Computed values

MoIrCuAl5 (P3m1) by DFT-r2SCAN => unit-cell volume (Z = 1) 120.9 Å³
BiSb2Te3 (P-3m1) by DFT-r2SCAN => unit-cell volume 413.8 Å³, number of formula units Z 2